crystal  symmetry  functional  perceptual lightness L*  colour parameter a*  yellowness (b*)  metric chroma C*ab
Ca4Mg3In  R-3m  DFT (r2SCAN)  83  -3  3  4
AuGeLa  P63mc  DFT (r2SCAN)  73  5  0.00  5
Pd2As  Amm2  DFT (r2SCAN)  77  4  6  7
CeNSb  P4/nmm  DFT (r2SCAN)  78  -6  8  10
Ge4Mg3Ni4  Immm  DFT (r2SCAN)  78  -1  6  6
Ga4LaSc2  Immm  DFT (r2SCAN)  73  1  4  4
RuZn2Zr3  P-3m1  DFT (r2SCAN)  79  -1  8  8
AgCa4Zn  P4/mmm  DFT (r2SCAN)  89  -3  19  19
Ag5La4Sr  P4/mmm  DFT (r2SCAN)  77  -5  9  10
Cu4Ga6La  P-6m2  DFT (r2SCAN)  87  1  2  2
Ge2LaPdRu  I-4m2  DFT (r2SCAN)  74  3  6  7
PtSiSn  R-3m  DFT (r2SCAN)  84  6  7  9